DFT results

Within HSE06, P on Ge's site next to a vacancy of O in alpha-quartz GeO2 (P3121) (remark: shallow levels aren't counted) is found to have a minimum stable defect charge q of -1 e. Within HSE06, S incorporated on the O sublattice in β-Ga$_2$O$_3$ (C2/m, No. 12) (remark: shallow levels aren't counted) is found to have a minimum stable defect charge q of 0 e.